Calculations on LaC2 in Immm with r2SCAN, quasi-harmonic to first order, at constant pressure, with the electrons' part, if any yield a r2SCAN-calculated heat capacity Cp at 300 K of 55.5 J/(mol K).
With r2SCAN+rVV10, quasi-harmonic to first order, at constant pressure, with the electrons' part, if any, we obtain for LiRhAl3 in Cmcm a r2SCAN-calculated heat capacity Cp at 300 K of 109.5 J/(mol K).
Calculations on Hf$_{2}$Mn$_{3}$Co in P4$_{3}$32 with r2SCAN, quasi-harmonic to first order, at constant pressure, with the electrons' part, if any yield a r2SCAN-calculated heat capacity Cp at 300 K of 144.0 J/(mol K).
Calculations on YPd$_{3}$Se$_{4}$ in Pm$\bar{3}$n with r2SCAN, quasi-harmonic to first order, at constant pressure, with the electrons' part, if any yield a r2SCAN-calculated heat capacity Cp at 300 K of 194.4 J/(mol K).
Calculations on LaLuAl$_{4}$ in F$\bar{4}$3m with r2SCAN+rVV10, quasi-harmonic to first order, at constant pressure, with the electrons' part, if any yield a r2SCAN-calculated heat capacity Cp at 300 K of 142.8 J/(mol K).
With r2SCAN, quasi-harmonic to first order, at constant pressure, with the electrons' part, if any, we obtain for scheelite zirconium orthogermanate (ZrGeO4) a r2SCAN-calculated heat capacity Cp at 300 K of 108.0 J/(mol K).
Calculations on Zr$_{6}$NiSb$_{2}$ in P$\bar{6}$2m with r2SCAN, quasi-harmonic to first order, at constant pressure, with the electrons' part, if any yield a r2SCAN-calculated heat capacity Cp at 300 K of 221.4 J/(mol K).
Calculations on PON in I-43m with r2SCAN, quasi-harmonic to first order, at constant pressure, with the electrons' part, if any yield a r2SCAN-calculated heat capacity Cp at 300 K of 41.7 J/(mol K).
With r2SCAN, quasi-harmonic to first order, at constant pressure, with the electrons' part, if any, we obtain for ScHfCo4 in F-43m a r2SCAN-calculated heat capacity Cp at 300 K of 145.2 J/(mol K).
Calculations on Mg$_{2}$Ni$_{4}$SnSb in P4/mmm with r2SCAN, quasi-harmonic to first order, at constant pressure, with the electrons' part, if any yield a r2SCAN-calculated heat capacity Cp at 300 K of 198.4 J/(mol K).
Calculations on B20 cobalt monosilicide (CoSi) in P2$_{1}$3 with r2SCAN, quasi-harmonic to first order, at constant pressure, with the electrons' part, if any yield a r2SCAN-calculated heat capacity Cp at 300 K of 43.2 J/(mol K). In the lab, it shows a heat capacity of 10.6 cal/(mol K) (293 K).
With r2SCAN, quasi-harmonic to first order, at constant pressure, with the electrons' part, if any, we obtain for ZnSc$_{2}$S$_{4}$ thiospinel a r2SCAN-calculated heat capacity Cp at 300 K of 158.9 J/(mol K).